According to r2SCAN with HSE06 band edges, a Ta-site vacancy in natrotantite (Na2Ta4O11) (site 6b at 0 0 0) has a N_unpaired (q = +1) of 0.00, a N_unpaired (q = 0) of 1, a N_unpaired (q = -1) of 2 and a N_unpaired (q = -5) of 0.00.

According to HSE06, K1 O3 Zr1 (space group C2/m) (remark: doubtful: two programs disagree under PBEsol) has a heat of formation of -2.58 eV atom⁻¹.

According to r2SCAN, Ga1 Ir2 Sc2 (space group Immm) has an average volume of scandium atoms by Bader partitioning of 10.7 Å3, an average volume of iridium atoms by Bader partitioning of 25.8 Å3 and an average volume of gallium atoms by Bader partitioning of 15.4 Å3.

According to r2SCAN+U shifted to the HSE06 gap, Ca2 Fe1 Mg1 O12 Si4 (space group C2) has a refractive index n (λ → ∞) of 1.71, an ε_∞ of 2.93, an optical constant n at 589 nm of 1.73, a birefringence Δn at long wavelengths of 0.030, a birefringence value (Δn) at λ = 589 nm of 0.031 and an Abbe value of 60.